We ran r²SCAN+rVV10 on PSe [C2/m] and found that its effective mass of electrons is 0.29 m_0.